DFT results

With HSE06+SOC, we obtain for electron carriers in La3O6Rh (R-3) (remark: The electrons are so heavy that they may hop rather than move in bands, which the calculation assumes) a Seebeck coefficient α for a doping density of 1e+18/cm³ at 300 K of -770 uV/K, a Seebeck coefficient α for a doping density of 1e+19/cm³ at 300 K of -571 uV/K, a Seebeck coefficient α for a doping density of 1e+20/cm³ at 300 K of -373 uV/K and a Seebeck coefficient α for a doping density of 1e+21/cm³ at 300 K of -175 uV/K.
Calculations on electrons in Sr4SnS5 (I4) with r²SCAN+SOC yield a Seebeck coefficient α for a doping density of 1e+18/cm³ at 300 K of -498 uV/K, a Seebeck coefficient α for a doping density of 1e+19/cm³ at 300 K of -304 uV/K, a Seebeck coefficient α for a doping density of 1e+20/cm³ at 300 K of -134 uV/K and a Seebeck coefficient α for a doping density of 1e+21/cm³ at 300 K of -66 uV/K.
With HSE06+SOC, we obtain for p-type transport in skippenite (Bi2Se2Te) (R-3m) a Seebeck coefficient α for a doping density of 1e+18/cm³ at 300 K of 473 uV/K, a Seebeck coefficient α for a doping density of 1e+19/cm³ at 300 K of 318 uV/K, a Seebeck coefficient α for a doping density of 1e+20/cm³ at 300 K of 147 uV/K and a Seebeck coefficient α for a doping density of 1e+21/cm³ at 300 K of 49 uV/K.
Calculations on electrons in K2Sn2O3 (I213) with HSE06+SOC yield a Seebeck coefficient α for a doping density of 1e+18/cm³ at 300 K of -502 uV/K, a Seebeck coefficient α for a doping density of 1e+19/cm³ at 300 K of -306 uV/K, a Seebeck coefficient α for a doping density of 1e+20/cm³ at 300 K of -130 uV/K and a Seebeck coefficient α for a doping density of 1e+21/cm³ at 300 K of -62 uV/K.
Calculations on electron carriers in O6SiSrTe (P312) with r²SCAN+SOC yield a Seebeck coefficient α for a doping density of 1e+18/cm³ at 300 K of -421 uV/K, a Seebeck coefficient α for a doping density of 1e+19/cm³ at 300 K of -230 uV/K, a Seebeck coefficient α for a doping density of 1e+20/cm³ at 300 K of -79 uV/K and a Seebeck coefficient α for a doping density of 1e+21/cm³ at 300 K of -20 uV/K.
Calculations on p-type transport in MgP2Sr2 (Cmc21) with r²SCAN+SOC yield a Seebeck coefficient α for a doping density of 1e+18/cm³ at 300 K of 491 uV/K, a Seebeck coefficient α for a doping density of 1e+19/cm³ at 300 K of 297 uV/K, a Seebeck coefficient α for a doping density of 1e+20/cm³ at 300 K of 137 uV/K and a Seebeck coefficient α for a doping density of 1e+21/cm³ at 300 K of 64 uV/K.
Calculations on p-type transport in M-fergusonite NbO4Sm with HSE06 yield a Seebeck coefficient α for a doping density of 1e+18/cm³ at 300 K of 618 uV/K, a Seebeck coefficient α for a doping density of 1e+19/cm³ at 300 K of 421 uV/K, a Seebeck coefficient α for a doping density of 1e+20/cm³ at 300 K of 235 uV/K and a Seebeck coefficient α for a doping density of 1e+21/cm³ at 300 K of 104 uV/K.
With r²SCAN+SOC, we obtain for electron carriers in AgGaO8S2 (C2/m) a Seebeck coefficient α for a doping density of 1e+18/cm³ at 300 K of -401 uV/K, a Seebeck coefficient α for a doping density of 1e+19/cm³ at 300 K of -210 uV/K and a Seebeck coefficient α for a doping density of 1e+20/cm³ at 300 K of -67 uV/K.
With r²SCAN+SOC, we obtain for p-type transport in ordered Ga0.25Al1.75O3 (R-3) a Seebeck coefficient α for a doping density of 1e+18/cm³ at 300 K of 745 uV/K, a Seebeck coefficient α for a doping density of 1e+19/cm³ at 300 K of 547 uV/K, a Seebeck coefficient α for a doping density of 1e+20/cm³ at 300 K of 349 uV/K and a Seebeck coefficient α for a doping density of 1e+21/cm³ at 300 K of 155 uV/K.
Calculations on p-type transport in zincblende BeTe with HSE06+SOC yield a Seebeck coefficient α for a doping density of 1e+18/cm³ at 300 K of 435 uV/K, a Seebeck coefficient α for a doping density of 1e+19/cm³ at 300 K of 242 uV/K, a Seebeck coefficient α for a doping density of 1e+20/cm³ at 300 K of 88 uV/K and a Seebeck coefficient α for a doping density of 1e+21/cm³ at 300 K of 26 uV/K.
With r²SCAN+SOC, we obtain for electron carriers in BaGa2S6Si (P1) a Seebeck coefficient α for a doping density of 1e+18/cm³ at 300 K of -416 uV/K, a Seebeck coefficient α for a doping density of 1e+19/cm³ at 300 K of -225 uV/K, a Seebeck coefficient α for a doping density of 1e+20/cm³ at 300 K of -80 uV/K and a Seebeck coefficient α for a doping density of 1e+21/cm³ at 300 K of -45 uV/K.
With r²SCAN+SOC, we obtain for p-type transport in Br6TeTl2 (P4/mnc) a Seebeck coefficient α for a doping density of 1e+18/cm³ at 300 K of 730 uV/K, a Seebeck coefficient α for a doping density of 1e+19/cm³ at 300 K of 532 uV/K, a Seebeck coefficient α for a doping density of 1e+20/cm³ at 300 K of 334 uV/K and a Seebeck coefficient α for a doping density of 1e+21/cm³ at 300 K of 136 uV/K.
Calculations on electron carriers in As4Ga2Sr3 (C2/c) with r²SCAN+SOC (remark: The undoped crystal's own electrons and holes change the coefficient by 10 μV/K or more up to 10¹⁸ per cm³ at 900 K, and the second set's often at heavier doping and lower temperature too. Those values hang on the gap, and on giving electrons and holes the same relaxation time. r2SCAN usually makes a gap too narrow. HSE06 gives these bands a gap of 1.31 eV) yield a Seebeck coefficient α for a doping density of 1e+18/cm³ at 300 K of -435 uV/K, a Seebeck coefficient α for a doping density of 1e+19/cm³ at 300 K of -244 uV/K, a Seebeck coefficient α for a doping density of 1e+20/cm³ at 300 K of -106 uV/K and a Seebeck coefficient α for a doping density of 1e+21/cm³ at 300 K of -63 uV/K.
With HSE06+SOC, we obtain for p-type transport in BaNb2O4 (Pbcm) a Seebeck coefficient α for a doping density of 1e+18/cm³ at 300 K of 423 uV/K, a Seebeck coefficient α for a doping density of 1e+19/cm³ at 300 K of 232 uV/K, a Seebeck coefficient α for a doping density of 1e+20/cm³ at 300 K of 81 uV/K and a Seebeck coefficient α for a doping density of 1e+21/cm³ at 300 K of 22 uV/K.
With r²SCAN+SOC, we obtain for p-type transport in AsGeSe (C2/m) (remark: The undoped crystal's own electrons and holes change the coefficient by 10 μV/K or more up to 10¹⁸ per cm³ at 600 K and up to 10¹⁹ at 900 K, and the second set's often at heavier doping and lower temperature too. Those values, of which some even have their sign reversed, hang on the gap, and on giving electrons and holes the same relaxation time. r2SCAN usually makes a gap too narrow. HSE06 gives these bands a gap of 1.06 eV) a Seebeck coefficient α for a doping density of 1e+18/cm³ at 300 K of 531 uV/K, a Seebeck coefficient α for a doping density of 1e+19/cm³ at 300 K of 335 uV/K, a Seebeck coefficient α for a doping density of 1e+20/cm³ at 300 K of 155 uV/K and a Seebeck coefficient α for a doping density of 1e+21/cm³ at 300 K of 47 uV/K.
Calculations on electron carriers in ordered Sr0.5Ca0.5MoO4 (I-4m2) with r²SCAN+SOC yield a Seebeck coefficient α for a doping density of 1e+18/cm³ at 300 K of -522 uV/K, a Seebeck coefficient α for a doping density of 1e+19/cm³ at 300 K of -325 uV/K, a Seebeck coefficient α for a doping density of 1e+20/cm³ at 300 K of -145 uV/K and a Seebeck coefficient α for a doping density of 1e+21/cm³ at 300 K of -39 uV/K.
With HSE06+SOC, we obtain for electron carriers in BiIrTe (P213) a Seebeck coefficient α for a doping density of 1e+18/cm³ at 300 K of -586 uV/K, a Seebeck coefficient α for a doping density of 1e+19/cm³ at 300 K of -391 uV/K, a Seebeck coefficient α for a doping density of 1e+20/cm³ at 300 K of -213 uV/K and a Seebeck coefficient α for a doping density of 1e+21/cm³ at 300 K of -74 uV/K.
With HSE06+SOC, we obtain for electron carriers in ordered CdTe0.5S0.5 (P-4m2) a Seebeck coefficient α for a doping density of 1e+18/cm³ at 300 K of -236 uV/K, a Seebeck coefficient α for a doping density of 1e+19/cm³ at 300 K of -84 uV/K and a Seebeck coefficient α for a doping density of 1e+20/cm³ at 300 K of -24 uV/K.
With HSE06+SOC, we obtain for holes in Ba2GeSe4 (P21/m) a Seebeck coefficient α for a doping density of 1e+18/cm³ at 300 K of 493 uV/K, a Seebeck coefficient α for a doping density of 1e+19/cm³ at 300 K of 298 uV/K, a Seebeck coefficient α for a doping density of 1e+20/cm³ at 300 K of 131 uV/K and a Seebeck coefficient α for a doping density of 1e+21/cm³ at 300 K of 28 uV/K.
With HSE06+SOC, we obtain for holes in Ca2Ta2O7 (Fd-3m) a Seebeck coefficient α for a doping density of 1e+18/cm³ at 300 K of 694 uV/K, a Seebeck coefficient α for a doping density of 1e+19/cm³ at 300 K of 496 uV/K, a Seebeck coefficient α for a doping density of 1e+20/cm³ at 300 K of 302 uV/K and a Seebeck coefficient α for a doping density of 1e+21/cm³ at 300 K of 132 uV/K.
With HSE06+SOC, we obtain for electron carriers in Ca2NSbSr (P4/mmm) a Seebeck coefficient α for a doping density of 1e+18/cm³ at 300 K of -395 uV/K, a Seebeck coefficient α for a doping density of 1e+19/cm³ at 300 K of -207 uV/K and a Seebeck coefficient α for a doping density of 1e+20/cm³ at 300 K of -69 uV/K.
Calculations on p-type transport in BaGaLaO4 (P212121) with HSE06+SOC yield a Seebeck coefficient α for a doping density of 1e+18/cm³ at 300 K of 641 uV/K, a Seebeck coefficient α for a doping density of 1e+19/cm³ at 300 K of 444 uV/K, a Seebeck coefficient α for a doping density of 1e+20/cm³ at 300 K of 259 uV/K and a Seebeck coefficient α for a doping density of 1e+21/cm³ at 300 K of 119 uV/K.
With HSE06+SOC, we obtain for electron carriers in ordered Hf0.875Zr0.125O2 (I-4m2) a Seebeck coefficient α for a doping density of 1e+18/cm³ at 300 K of -575 uV/K, a Seebeck coefficient α for a doping density of 1e+19/cm³ at 300 K of -378 uV/K, a Seebeck coefficient α for a doping density of 1e+20/cm³ at 300 K of -192 uV/K and a Seebeck coefficient α for a doping density of 1e+21/cm³ at 300 K of -70 uV/K.
Calculations on electrons in SrBiO2(NO3) (Cm) with HSE06+SOC yield a Seebeck coefficient α for a doping density of 1e+18/cm³ at 300 K of -585 uV/K, a Seebeck coefficient α for a doping density of 1e+19/cm³ at 300 K of -388 uV/K, a Seebeck coefficient α for a doping density of 1e+20/cm³ at 300 K of -200 uV/K and a Seebeck coefficient α for a doping density of 1e+21/cm³ at 300 K of -72 uV/K.
With r²SCAN+SOC, we obtain for electrons in AgCuZnGeTe4 (I-4) (remark: The undoped crystal's own electrons and holes change the coefficient by 10 μV/K or more up to 10²⁰ per cm³ at 300 K, up to 10²⁰ at 600 K and up to 10²⁰ at 900 K, and the second set's often at heavier doping and lower temperature too. Those values hang on the overlap, and on giving electrons and holes the same relaxation time. r2SCAN can close a real gap. HSE06 gives these bands a gap of 0.19 eV) a Seebeck coefficient α for a doping density of 1e+18/cm³ at 300 K of -7 uV/K, a Seebeck coefficient α for a doping density of 1e+19/cm³ at 300 K of -9 uV/K, a Seebeck coefficient α for a doping density of 1e+20/cm³ at 300 K of -30 uV/K and a Seebeck coefficient α for a doping density of 1e+21/cm³ at 300 K of -26 uV/K.
Calculations on p-type transport in Cs3F7Ge (P4/mbm) with r²SCAN+SOC yield a Seebeck coefficient α for a doping density of 1e+18/cm³ at 300 K of 799 uV/K, a Seebeck coefficient α for a doping density of 1e+19/cm³ at 300 K of 600 uV/K, a Seebeck coefficient α for a doping density of 1e+20/cm³ at 300 K of 402 uV/K and a Seebeck coefficient α for a doping density of 1e+21/cm³ at 300 K of 200 uV/K.
With HSE06+SOC, we obtain for holes in NaSCN·2H2O (C2/c) a Seebeck coefficient α for a doping density of 1e+18/cm³ at 300 K of 662 uV/K, a Seebeck coefficient α for a doping density of 1e+19/cm³ at 300 K of 463 uV/K, a Seebeck coefficient α for a doping density of 1e+20/cm³ at 300 K of 264 uV/K and a Seebeck coefficient α for a doping density of 1e+21/cm³ at 300 K of 67 uV/K.
With r²SCAN+SOC, we obtain for p-type transport in Ge2MgO5 (P-1) a Seebeck coefficient α for a doping density of 1e+18/cm³ at 300 K of 705 uV/K, a Seebeck coefficient α for a doping density of 1e+19/cm³ at 300 K of 507 uV/K, a Seebeck coefficient α for a doping density of 1e+20/cm³ at 300 K of 311 uV/K and a Seebeck coefficient α for a doping density of 1e+21/cm³ at 300 K of 130 uV/K.
Calculations on p-type transport in β-O2Se (Pmc21) with r²SCAN+SOC yield a Seebeck coefficient α for a doping density of 1e+18/cm³ at 300 K of 627 uV/K, a Seebeck coefficient α for a doping density of 1e+19/cm³ at 300 K of 430 uV/K, a Seebeck coefficient α for a doping density of 1e+20/cm³ at 300 K of 238 uV/K and a Seebeck coefficient α for a doping density of 1e+21/cm³ at 300 K of 91 uV/K.
Calculations on p-type transport in half-Heusler NiSnTh with r²SCAN+SOC (remark: The undoped crystal's own electrons and holes change the coefficient by 10 μV/K or more up to 10¹⁹ per cm³ at 300 K, up to 10²⁰ at 600 K and up to 10²⁰ at 900 K, and the second set's often at heavier doping and lower temperature too. Those values, of which some even have their sign reversed, hang on the gap, and on giving electrons and holes the same relaxation time. HSE06 gives these bands a gap of 0.20 eV) yield a Seebeck coefficient α for a doping density of 1e+18/cm³ at 300 K of 89 uV/K, a Seebeck coefficient α for a doping density of 1e+19/cm³ at 300 K of 243 uV/K, a Seebeck coefficient α for a doping density of 1e+20/cm³ at 300 K of 123 uV/K and a Seebeck coefficient α for a doping density of 1e+21/cm³ at 300 K of 53 uV/K.
Calculations on p-type transport in BaOTeZn (P63mc) with r²SCAN+SOC yield a Seebeck coefficient α for a doping density of 1e+18/cm³ at 300 K of 391 uV/K, a Seebeck coefficient α for a doping density of 1e+19/cm³ at 300 K of 203 uV/K, a Seebeck coefficient α for a doping density of 1e+20/cm³ at 300 K of 72 uV/K and a Seebeck coefficient α for a doping density of 1e+21/cm³ at 300 K of 26 uV/K.
With r²SCAN+SOC, we obtain for electron carriers in GaInO7Zn4 (P63/mmc) a Seebeck coefficient α for a doping density of 1e+18/cm³ at 300 K of -324 uV/K and a Seebeck coefficient α for a doping density of 1e+19/cm³ at 300 K of -123 uV/K.